Computed values

crystal & symmetry & case & theory & remark & result & measured \\
\hline
SiTe2 & Ibam & - & r²SCAN+rVV10 & - & average volume per atom 34.7 A^3/atom & - \\
LuPS4 & P21/c & (110) surface, ending in S over 2 S & r²SCAN+rVV10 & - & surface relaxation Δz of the outer S atoms (relative to the slab center, outward positive) -0.39 angstrom & - \\
laurionite-type Ba(OH)I & - & O vacancy (VO), growth conditions most conducive to defect formation & r²SCAN+rVV10 with HSE06 band edges & - & formation energy (EF = Eg/2) 1.46 eV & - \\
C9H11NO3 & P1 & - & rVV10 & - & lowest Γ-point phonon frequency excluding acoustic modes (imaginary reported as negative) 74.80 cm-1 & - \\
MoTeO6 & R-3 & interstitial O & r²SCAN with HSE06 band edges & - & unpaired-spin count for q = +3 1; unpaired-spin count for q = +2 0.00; unpaired-spin count for q = +1 1; unpaired-spin count for q = 0 0.00 & - \\
Sr5Ga2 & Ibam & - & r2SCAN & - & ΔHf -0.25 eV/atom & - \\
Tl3OsF8 & P63mc & - & r2SCAN & - & size of the spin moment per osmium atom with spin-orbit interaction included 1.33 μ_B & - \\
Ni2TaSn & P63/mmc & - & r2SCAN & - & average volume per atom 14.7 A^3/atom & - \\
ScIn3AlN5 & R3m & +3% axial strain along [1-100] at fixed cross-section & HSE06 & - & calculated Eg 1.34 eV & - \\
PbUO4 & Pbcm & native O interstitial (O(i)) & r²SCAN with HSE06 band edges & further charges may be stable & no-phonon line energy for hole trapping by the defect in charge state -1 1.80 eV; Franck–Condon shift for hole capture at charge -1 1.70 eV & - \\
Ca2VO4 & I-42d & - & r²SCAN+U and HSE06 & - & elastic stiffness C11 111 GPa; elastic stiffness C12 63.7 GPa; elastic stiffness C13 57.9 GPa; elastic stiffness C33 137 GPa; elastic stiffness C44 39.5 GPa; elastic stiffness C66 25.6 GPa & - \\
Nb2Cr3Al & R-3m & - & r2SCAN & - & shear elastic modulus 94.2 GPa; Young's modulus (Y) 247 GPa; Poisson's ratio 0.31; density 7.23 g/cm3; bulk modulus of elasticity 214 GPa; elastic anisotropy index Aᵁ 0.29 & - \\
orthorhombic Ag2SO4 & - & - & r²SCAN shifted to the HSE06 gap & - & index of refraction along a at a wavelength of 589 nm 1.84; index of refraction along b at a wavelength of 589 nm 1.82; refractive index n in the crystallographic c direction at λ = 589 nm 1.81 & refractive index = 1.758 \\
InGa2Te4 & P-42m & - & r²SCAN+rVV10 & - & modulus of the gallium nuclear quadrupole coupling e²Qq/h 3.22 MHz; highest Ga NQR frequency 1.65 MHz; EFG Vzz (Te) -26.7 ×10²¹ V/m²; asymmetry parameter of the electric field gradient at Te 0.50 & - \\
B-Ta2O5 & - & - & TASK & - & calculated Eg^dir − Eg (TASK) 0.19 eV & - \\
Al2CS & P-4m2 & F at the S position (FS) & DD-RSH-CAM & - & (+/0) thermodynamic transition level above the valence band edge 1.49 eV; (+/0) thermodynamic transition level below the conduction band edge 0.04 eV & - \\
MgCu5 & R32 & - & MS2 & - & ΔHf 0.00 eV/atom & - \\
Cs2Te5 & Cmcm & - & r²SCAN + spin-orbit coupling & The undoped crystal's own electrons and holes change the coefficient by 10 μV/K or more up to 10¹⁸ per cm³ at 600 K and up to 10¹⁹ at 900 K, and the second set's often at heavier doping and lower temperature too. Those values, of which some even have their sign reversed, hang on the gap, and on giving electrons and holes the same relaxation time. r2SCAN usually makes a gap too narrow. HSE06 gives these bands a gap of 0.83 eV & σ/τ at zero doping and T = 300 K 0.00014 ×10¹⁸ per Ω m s; σ/τ at zero doping and T = 600 K 0.046 ×10¹⁸ per Ω m s; σ/τ at zero doping and T = 900 K 0.43 ×10¹⁸ per Ω m s & - \\
Na3Sr2UTe6 & C2/m & - & r²SCAN+rVV10 shifted to the HSE06 gap & - & calculated excess of the optical onset over the energy gap 0.09 eV; energy at which direct absorption first reaches 10 per micrometre 1.62 eV; absorption coefficient at 589 nm from direct transitions 14 per μm; theoretical maximum power conversion efficiency of a 0.5 μm thick solar cell from direct absorption 29.9 % & - \\
Fe3Ga2(10-11) slab & R-3m & film 13.5 angstroms in thickness & r2SCAN & - & DOS within ~0.2 eV of EF 0.463 states/eV per atom; spin polarisation near the Fermi level -38.01 %; maximum local spin moment 2.957 μ_B & - \\
rock-salt BaO & Fm-3m & at 2 GPa & r2SCAN & - & lattice parameter along the a axis 5.498 angstrom; density 6.128 g/cm3; mean nearest-neighbour (NN) spacing 2.749 angstrom; shortest Ba nearest-neighbour distance 2.749 angstrom; longest Ba bond length in the first coordination shell 2.749 angstrom; ΔV/V -2.461 % & BaO (Fm-3m) at ambient pressure: a = 5.52 Å; BaO (rock salt, Fm-3m) at ambient pressure: density = 5.992 g/cm³ (298 K, X-ray density) \\
Ag2CdGeS4 & I-4 & - & r2SCAN & - & shear elastic modulus 15 GPa; Young's modulus (Y) 42 GPa & - \\
C2H2BClF3N & P-1 & at 0.5 GPa & LDA & doubtful & hole eff. mass (directional harmonic avg.) 4.397 m₀ & - \\
Ru2PdZn9 & P4/mmm & - & r2SCAN & - & imaginary part of the interband dielectric function at 3 eV 11; imaginary part of the interband dielectric function at 5 eV 10 & - \\